| Compound | Symmetry | Case | Method | Remark | Result |
|---|---|---|---|---|---|
| AlGaP2 | P-4m2, No. 115 | n-type carriers | HSE06 + SOC | - | S (600 K, doping 1e+18 cm⁻³) -599 μV/K; S (600 K, doping 1e+19 cm⁻³) -402 μV/K; S (600 K, doping 1e+20 cm⁻³) -213 μV/K; S (600 K, doping 1e+21 cm⁻³) -79 μV/K |
| Sr3Cu9Si2 | Immm | - | r²SCAN | - | bare plasma frequency ω_pl 4.21 eV; RMS Fermi velocity 5.99 ×10⁵ m/s; bulk resistivity × electron mean free path 17.6 ×10⁻¹⁶ Ω m²; smallest principal plasma frequency 2.42 eV; Drude plasma energy (maximum over directions) 4.95 eV; ρλ product along the best axis 13.0 ×10⁻¹⁶ Ω m² |
| Sc5Te | Cm, No. 8 | - | r²SCAN | - | modulus of rigidity 28.5 GPa; Young's modulus of elasticity 73.5 GPa; Poisson's ratio 0.29; calculated density 4.05 g/cm³; bulk modulus (K) 58.7 GPa; universal elastic anisotropy index 0.33 |
| Li4FeSbPo2O12 | P1 | - | r²SCAN | - | Fe spin moment magnitude (with SOC) 3.67 μ_B |
| GaAgTeS | I212121, No. 24 | - | r2SCAN+rVV10 and r2SCAN | - | wavenumber of the most intense infrared band 325 cm-1; maximum IR mode intensity 237 km/mol; sum of infrared (IR) band intensities 940 km/mol; highest polar LO phonon frequency 350 cm-1 |
| NaTa3O8 | Ibam | C on O's site, site 16k at 0.19 0.36 0.3 | r2SCAN with HSE06 band edges | further charges may be stable | 0–0 transition energy for hole capture starting from charge state +2 2.60 eV; d_FC (hole capture, initial charge state +2) 1.12 eV; mean phonon energy E_ph for capture of a hole by the +2 charge state 77 meV; lower bound to the Huang-Rhys S factor for hole capture at a centre in charge state +2 14.5; classical barrier for nonradiative hole capture in charge state +2 0.50 eV; emission maximum assuming radiative hole capture by a center of charge +2 1.49 eV |
| GaPd6Ba2Si | C2/m, No. 12 | - | r²SCAN | - | 11 component of the elastic stiffness tensor in Voigt notation 125 GPa; 12 component of the elastic stiffness tensor in Voigt notation 68.2 GPa; 13 component of the elastic stiffness tensor in Voigt notation 65.6 GPa; 22 component of the elastic stiffness tensor in Voigt notation 116 GPa; 23 component of the elastic stiffness tensor in Voigt notation 72.0 GPa; 33 component of the elastic stiffness tensor in Voigt notation 118 GPa |
| BiLaS3 | P21/m, No. 11 | - | r2SCAN+rVV10 | - | phonon free energy at 50 K 29 meV/atom; phonon free energy at 100 K 24 meV/atom; phonon free energy at 200 K 3 meV/atom; phonon free energy at 298 K -29 meV/atom; phonon free energy at 600 K -170 meV/atom; phonon free energy at 1000 K -417 meV/atom |
| GdNaFr2Br6 | Fm-3m, No. 225 | - | r2SCAN + SOC | - | orbital magnetic moment of gadolinium with spins along the a axis 0.016 μ_B |
| IrSe2 | Pnma | electrons | r2SCAN + SOC | The undoped crystal's own electrons and holes change the coefficient by 10 μV/K or more up to 10²¹ per cm³ at 300 K, up to 10²¹ at 600 K and up to 10²¹ at 900 K, and the second set's often at heavier doping and lower temperature too. Those values, of which some even have their sign reversed, hang on the overlap, and on giving electrons and holes the same relaxation time. r2SCAN can close a real gap. HSE06 gives these bands no gap | S (900 K, doping 1e+18 cm⁻³) 16 μV/K; S (900 K, doping 1e+19 cm⁻³) 15 μV/K; S (900 K, doping 1e+20 cm⁻³) 13 μV/K; S (900 K, doping 1e+21 cm⁻³) -8 μV/K |
| Sn7InBa2 | P-4m2, No. 115 | - | r²SCAN | - | resistivity–mean free path product along the worst axis 101 ×10⁻¹⁶ Ω m² |
| Zn2SrRb2SeS3 | Cm, No. 8 | - | revTPSS | doubtful: it includes the strain energy of another functional's geometry | ΔH_mix relative to Rb2SrZn2S4 (C2/m) and Rb2SrZn2Se4 (C2/m) -2.743 meV/atom |
| Li4O3H3Cl | P21/m, No. 11 | n-type carriers | r2SCAN + SOC | - | S (900 K, doping 1e+18 cm⁻³) -574 μV/K; S (900 K, doping 1e+19 cm⁻³) -377 μV/K; S (900 K, doping 1e+20 cm⁻³) -190 μV/K |
| In8PdCe2 | P4/mmm, No. 123 | - | r²SCAN | - | log-log slope of magnetic moment versus volume 0.65; bulk modulus (K) 62.6 GPa |
| AlPdBa | P4/nmm, No. 129 | - | r2SCAN+rVV10 | - | electric field gradient V_zz at Ba 2.63 ×10²¹ V/m²; EFG asymmetry parameter η at the Ba site 0.00; size of the Ba NMR quadrupolar coupling C_Q 15.0 MHz; highest-frequency Ba NQR line 7.52 MHz; electric field gradient V_zz at Pd 0.77 ×10²¹ V/m²; EFG asymmetry parameter η at the Pd site 0.00 |
| PtCaGe | Imm2, No. 44 | - | HSEsol | - | computed band gap 0.00 eV |